vdW-DF3-opt2 predicts that V8Rh [I4/mmm] has a density of states N(E) averaged over approximately EF ± 0.4 eV of 1.164 states/eV per atom.

PBEsol predicts that HfV2Se4 [Imma] has a density of states N(E) averaged over approximately EF ± 0.4 eV of 0.530 states/eV per atom and a largest atomic spin magnetic moment of 2.203 μB.

LDA predicts that a neutral Hf monovacancy (VHf) in Hf3RhCoCuAl3 [P-6] (27-atom host supercell) has a density of states N(E) averaged over approximately EF ± 0.4 eV of 0.548 states/eV per atom.

SCAN predicts that CaPdRuSi2 [F222] has a density of states N(E) averaged over approximately EF ± 0.4 eV of 0.353 states/eV per atom.

r2SCAN gives Ba4IrRh3Sb4F4 [I-42m] a density of states N(E) averaged over approximately EF ± 0.4 eV of 0.452 states/eV per atom and an energy of mixing ΔE_mix (reference states: BaRhSbF and BaIrSbF, both in space group P4/nmm) of -1.029 meV per atom.

HSE06 gives Rh [Fm-3m] a density of states N(E) averaged over approximately EF ± 0.4 eV of 0.909 states/eV per atom.

HISS gives I at the Se position (ISe) (site 1 of 8) in Hf3Ta2S2Se8 [P1] (1 out of 16) a density of states N(E) averaged over approximately EF ± 0.4 eV of 0.125 states/eV per atom.

HSE06 gives Mg2MoN3 [C2/c] a density of states N(E) averaged over approximately EF ± 0.4 eV of 0.098 states/eV per atom.

r²SCAN+rVV10 predicts that Ta5CrC6 [P-1] has a density of states N(E) averaged over approximately EF ± 0.4 eV of 0.296 states/eV per atom, a degree of spin polarisation around EF of 10.52 % and a largest atomic spin magnetic moment of 2.341 μB.

r2SCAN gives S at the P position (SP) (8-fold site) in Zr3Pd4P4 [Immm] (1 out of 12) a density of states N(E) averaged over approximately EF ± 0.4 eV of 0.373 states/eV per atom.

r2SCAN gives Ga7P2N3Sb2 [R3m] a density of states N(E) averaged over approximately EF ± 0.4 eV of 0.171 states/eV per atom.

rVV10 gives layered perovskite distrontium ruthenate a density of states N(E) averaged over approximately EF ± 0.4 eV of 0.477 states/eV per atom.